{"formula": "C10H18O5", "sg": "C2", "xc": "r²SCAN", "r2SCAN gap without the coupling [eV]": 5.60}
{"formula": "BaCaCoO4 (barium calcium cobalt oxide)", "sg": "P21/m", "xc": "r²SCAN+U", "shear modulus [GPa]": 19.4, "Young's modulus [GPa]": 52.6, "Poisson ratio": 0.36, "density [g/cm³]": 4.48, "hydrostatic bulk modulus [GPa]": 55.5, "universal anisotropy index": 9.8}
{"formula": "amorphous Ge18Sb6Te76", "xc": "r²SCAN with HSE06's shift", "remark": "a learned potential made the glass", "refractive index at 1550 nm": 4.520}
{"formula": "intermetallic CaMg2Au2Zn2", "sg": "R-3m", "xc": "r²SCAN", "electrons per atom (filled shells, Au 5d)": 9.8, "band centre from the Fermi level (filled shells, Au 5d) [eV]": -5.09, "electrons per atom (filled shells, Zn 3d)": 10, "band centre from the Fermi level (filled shells, Zn 3d) [eV]": -7.48}
{"formula": "intermetallic TiNiPt2", "sg": "I4/mmm", "xc": "r²SCAN", "states at the Fermi level [per eV per atom]": 0.54}
{"formula": "Ti5NbC3 (titanium niobium carbide)", "sg": "C2/m", "xc": "r²SCAN", "bulk modulus [GPa]": 202}
{"formula": "intermetallic NbV2Pt9", "sg": "P4/mmm", "xc": "r²SCAN", "field gradient's asymmetry (V)": 0.00, "quadrupole coupling size (V) [MHz]": 0.225, "highest NQR line (V) [MHz]": 0.048}
{"formula": "intermetallic Hf3In3Al2", "sg": "P-62m", "xc": "r²SCAN", "interband ε2 (0.5 eV)": 38, "interband ε2 (0.75 eV)": 27, "interband ε2 (1 eV)": 36, "interband ε2 (1.25 eV)": 35, "interband ε2 (1.5 eV)": 26, "interband ε2 (2 eV)": 21}